Calculated properties

WC-type niobium nitride was studied in LDA, where its unit-cell volume (Z = 1) equals 21.09 Å³.
Within PBEsol, In6GaBi (space group P4/mmm) is found to have a unit-cell volume (Z = 1) of 204.0 Å³.
Within r²SCAN+rVV10, FeP3N6 (space group P42/nmc) is found to have a unit-cell volume (Z = 8) of 848.0 Å³.
Within PET-OMat-S (machine-learned potential), TaVN₂ (space group Pmm2) is found to have a unit-cell volume of 39.40 Å³ and a number of formula units Z of 1.
Within PBEsol, KAgSiO₃ (space group C2/c) is found to have a unit-cell volume of 337.7 Å³ and a number of formula units Z of 4.
Sn₃SSe₅ (space group P31m) was studied in LDA, where its unit-cell volume equals 216.3 Å³, its number of atoms in the cell equals 9 and its volume per atom equals 24.04 Å³.
Within r²SCAN+U, LiMg7GeV15O32 (space group P1) is found to have a unit-cell volume (56 atoms) of 595.3 Å³.
Within PET-MAD-S 1.6 (machine-learned potential), La4Zn2Al (space group R-3m) is found to have a unit-cell volume (hexagonal axes) of 586.8 Å³ and a number of atoms in the cell of 21.
Within r2SCAN, Ba2Zn(BO3)2 (space group R-3m) is found to have a unit-cell volume (hexagonal axes) of 412.5 Å³ and a number of formula units Z of 3.
Within PBEsol, KLi₃F₄ (space group Pm3̄m) is found to have a unit-cell volume of 97.84 Å³ and a number of atoms in the cell of 8.
Within r2SCAN, MgMnTe₂ (space group P4̄m2) is found to have a unit-cell volume of 130.5 Å³ and a number of formula units Z of 1.
Within r2SCAN, Hf₂NbN₂ (space group I4/mmm) is found to have a unit-cell volume of 133.1 Å³ and a number of formula units Z of 2.
GeHf2O6 (space group C222) was studied in SevenNet-l3i5 (machine-learned potential), where its unit-cell volume equals 400.3 Å³ and its number of atoms in the cell equals 18.
Within r²SCAN+rVV10, Cs₅AsP₄Se₁₂ (space group P4₂/m) is found to have a unit-cell volume (Z = 2) of 1445 Å³.
Within LDA, TlHgInBrCl5 (space group P1) (remark: doubtful: it relaxed to a cell whose proportions differ from the given one's by over 8%) is found to have a unit-cell volume of 248.5 Å³ and a number of atoms in the cell of 9.
Within r2SCAN, UPd5Ag2 (space group I4/mmm) is found to have a unit-cell volume of 269.1 Å³, a number of atoms in the cell of 16 and a volume per atom of 16.82 Å³.
Within r²SCAN+rVV10, Ba₃SiO (space group Pm3̄m) is found to have a unit-cell volume (5 atoms) of 151.9 Å³.
LaY3Fe4C4 (space group I4mm) was studied in PBEsol, where its unit-cell volume (24 atoms) equals 357.4 Å³ and its volume per atom equals 14.89 Å³.
palladium silicide (space group Fm3̄m) was studied in PBEsol, where its unit-cell volume (Z = 4) equals 181.1 Å³ and its volume per atom equals 15.09 Å³.
Within r2SCAN, NbGaAl₆ (space group P4/mmm) is found to have a unit-cell volume of 128.0 Å³ and a number of atoms in the cell of 8.
Within MACE-MPA-0+D3(BJ) (machine-learned potential), Li₂AgI₃ (space group Cmc2₁) is found to have a unit-cell volume (Z = 4) of 777.2 Å³ and a volume per atom of 32.38 Å³.
CuAgIn₂Se₄ (space group I4̄) was studied in r²SCAN0, where its unit-cell volume equals 419.4 Å³ and its number of atoms in the cell equals 16.
FeReO₅ (space group C2/c) was studied in r²SCAN+U, where its unit-cell volume equals 429.2 Å³ and its number of formula units Z equals 4.
4H-zinc selenide was studied in PET-OMat-S (machine-learned potential), where its unit-cell volume equals 189.1 Å³ and its number of atoms in the cell equals 8.